{"formula": "Pt₂Ru₃Ta₂", "sg": "No. 12", "xc": "r2SCAN", "energy of formation [eV/atom]": -0.5}